Calculated properties

Compound; Space group; Theory; Result
PdPtS2; Pmmm; r2SCAN + spin-orbit coupling; "valence spin splitting 0.00 meV; valence spin splitting coefficient α 0.00 eV Å; conduction spin splitting 0.00 meV; conduction spin splitting coefficient α 0.00 eV Å"
triclinic C15H14N2OS2; P-1, #2; r2SCAN + spin-orbit coupling; "valence spin splitting 0.00 meV; valence spin splitting coefficient α 0.00 eV Å; conduction spin splitting 0.00 meV; conduction spin splitting coefficient α 0.00 eV Å"
triclinic Hf15SiO32; P1, #1; r2SCAN + spin-orbit coupling; "valence spin splitting 0.00 meV; conduction spin splitting 9 meV; conduction spin splitting coefficient α 0.09 eV Å"
monoclinic C14H16BrNO4; P21, #4; r2SCAN + spin-orbit coupling; "valence spin splitting 0.00 meV; conduction spin splitting 0.00 meV"
monoclinic rubidium rhodizonate; C2/m, #12; r2SCAN + spin-orbit coupling; "valence spin splitting 0.00 meV; valence spin splitting coefficient α 0.00 eV Å; conduction spin splitting 0.00 meV; conduction spin splitting coefficient α 0.00 eV Å"
orthorhombic CsNa2BS3; Pmmn, #59; r2SCAN + spin-orbit coupling; "valence spin splitting 0.00 meV; valence spin splitting coefficient α 0.00 eV Å; conduction spin splitting 0.00 meV; conduction spin splitting coefficient α 0.00 eV Å"
rhombohedral Sr3SeO6; R-3, #148; r2SCAN + spin-orbit coupling; "valence spin splitting 0.00 meV; valence spin splitting coefficient α 0.00 eV Å; conduction spin splitting 0.00 meV; conduction spin splitting coefficient α 0.00 eV Å"
Cs2LiLuAs2; Ibam; r2SCAN + spin-orbit coupling; "valence spin splitting 0.00 meV; valence spin splitting coefficient α 0.00 eV Å; conduction spin splitting 0.00 meV; conduction spin splitting coefficient α 0.00 eV Å"
Sr4Pd4O11; Pm; r2SCAN + spin-orbit coupling; "valence spin splitting 9 meV; valence spin splitting coefficient α 0.11 eV Å; conduction spin splitting 10 meV"
trigonal RbTa3O6(SeO3)2; P-3m1, #164; r2SCAN + spin-orbit coupling; "valence spin splitting 0.00 meV; valence spin splitting coefficient α 0.00 eV Å; conduction split off energy 0.42 eV; conduction spin splitting 0.00 meV; conduction spin splitting coefficient α 0.00 eV Å"
rhombohedral Lu3BiSn4O14; R-3m, #166; r2SCAN + spin-orbit coupling; "valence spin splitting 0.00 meV; valence spin splitting coefficient α 0.00 eV Å; conduction spin splitting 0.00 meV; conduction spin splitting coefficient α 0.00 eV Å"
cubic CsTlF3; Fm-3m, #225; r2SCAN + spin-orbit coupling; "valence spin splitting 0.00 meV; valence spin splitting coefficient α 0.00 eV Å; conduction spin splitting 0.00 meV; conduction spin splitting coefficient α 0.00 eV Å"
CsGeNbS5; P-1; r2SCAN + spin-orbit coupling; "valence spin splitting 0.00 meV; valence spin splitting coefficient α 0.00 eV Å; conduction spin splitting 0.00 meV; conduction spin splitting coefficient α 0.00 eV Å"
orthorhombic MnBC5O5Cl2; Fdd2, #43; r2SCAN + spin-orbit coupling; "valence spin splitting 3 meV; conduction spin splitting 0.00 meV"
cubic LiCaIrH6; F-43m, #216; r2SCAN + spin-orbit coupling; "valence spin splitting 39 meV; conduction spin splitting 0.00 meV; conduction spin splitting coefficient α 0.14 eV Å"
HgCd3F8; Pm-3m; r2SCAN + spin-orbit coupling; "valence spin splitting 0.00 meV; valence spin splitting coefficient α 0.00 eV Å; conduction spin splitting 0.00 meV; conduction spin splitting coefficient α 0.00 eV Å"